First-principles data

## Co2ZrAl in Fm-3m
r²SCAN results
conventional cell volume (16 atoms): 224.8 Å³

## AlLa3C3 in Pmma
r2SCAN+rVV10 results
conventional cell volume (Z = 2): 304.1 Å³

## C11H7AuIN in P-1
r2SCAN+D3(BJ) results
conventional cell volume (Z = 2): 534.8 Å³

## Fe5YB2 in Immm
r²SCAN results
conventional cell volume: 188.3 Å³
number of atoms in the cell: 16
volume per atom: 11.77 Å³

## ZnAs in Cm
r²SCAN results
conventional cell volume (Z = 4): 164.9 Å³

## Mo3ReSe8 in Imm2
PBE+D3(BJ) results
conventional cell volume (24 atoms): 470.4 Å³
volume per atom: 19.60 Å³

## Mg27Te17Se6S4 in F-43m
r2SCAN+rVV10 results
conventional cell volume: 6465 Å³
number of atoms in the cell: 216

## AmO2H2Cl in P21/m
r²SCAN results
conventional cell volume (Z = 2): 150.1 Å³
volume per atom: 12.51 Å³

## Bi4LuYLi6 in C2/m
r2SCAN+D3(BJ) results
conventional cell volume: 521.9 Å³
number of formula units Z: 2

## diamond (C)
CAM-B3LYP results
conventional cell volume (8 atoms): 44.84 Å³

## HgPb5S3Te3 in P3m1
LDA results
conventional cell volume: 429.1 Å³
number of atoms in the cell: 12
volume per atom: 35.76 Å³

## Y6CuSe3S2 in C2/m
PBEsol results
conventional cell volume: 528.7 Å³
number of formula units Z: 2

## RbHgSbSe3 in P21/c
HSE06 results
conventional cell volume: 797.6 Å³
number of formula units Z: 4

## Al6Ga in C2/m
MACE-MPA-0 (machine-learned potential) results
conventional cell volume (Z = 2): 233.0 Å³

## BaTe4O9 in C2/c
PBE results
conventional cell volume: 2028 Å³
number of atoms in the cell: 112

## YPSe4 in P-1
HSE06+D3 results
conventional cell volume: 332.9 Å³
number of formula units Z: 2
volume per atom: 27.74 Å³

## In5As4Sb in R-3m
r²SCAN results
conventional cell volume (hexagonal axes): 721.2 Å³
number of formula units Z: 3

## HfSnZr2O8 in I-42m
PBE results
conventional cell volume (Z = 2): 279.1 Å³

## Heusler Ru2MnSi
PBE results
conventional cell volume (16 atoms): 205.8 Å³
volume per atom: 12.86 Å³

## Nb9Ti in P4/mmm
PBEsol results
conventional cell volume (Z = 1): 173.6 Å³
volume per atom: 17.36 Å³

## Au4W5Ta5 in Cmmm
r²SCAN results
conventional cell volume: 472.4 Å³
number of formula units Z: 2
volume per atom: 16.87 Å³

## B1 LuTe
r²SCAN results
conventional cell volume: 218.1 Å³
number of atoms in the cell: 8

## RhNiCdO4 in Imma
r2SCAN+U results
conventional cell volume: 329.0 Å³
number of atoms in the cell: 28

## Li2CSe3 in P63/mcm
AM05 results
conventional cell volume: 228.7 Å³
number of formula units Z: 2
volume per atom: 19.06 Å³